Simulation summary

CoIrNiRh (R3m, rhombohedral); r²SCAN with spin–orbit coupling; orbital moment μ_L of Co for spins parallel to the c axis: 0.089 Bohr magnetons; orbital moment μ_L of Ni for spins parallel to the c axis: 0.059 Bohr magnetons; Ni orbital magnetic moment (spin quantization axis along a): 0.050 Bohr magnetons
NbB (I41/amd); r²SCAN; mass density: 7.54 g cm⁻³; energy above the convex hull of competing phases: 22 meV atom⁻¹; E_coh: 7.14 eV per atom; DOS(E_F): 0.27 per eV per atom; vs observed: NbB (δ, orthorhombic, Cmcm): density 7.57 g/cm³ (theoretical density from lattice)
C36H30I2P2Pd (P-1, triclinic); r²SCAN+rVV10; m_e*: 3.80 mₑ
In2ZnZr3 (P4/mmm, tetragonal); LDA; electronic density of states near the Fermi level (within about 0.2 eV): 0.699 states/eV per atom